At the the study of a defect in HSE06 (with r2SCAN's lattice and size correction) level, the In<sub>Ca</sub> defect in CaTi<sub>3</sub>O<sub>7</sub> in Pnma, orthorhombic shows a defect's acceptor level by HSE06, above the valence-band top of 4.50 eV, a defect's deepest level by HSE06, from the nearer band edge of 0.65 eV and a In's donor level below the conduction-band bottom, by HSE06 of 0.65 eV.